First-principles data

r2SCAN+U+rVV10 predicts that monoclinic CeMn₂I₈ (space group C2/m) has an energy above hull (E_hull) of 106 meV/atom, a ρ_calc of 4.22 g/cm3 and a formation energy with SOC of -0.953 eV/atom.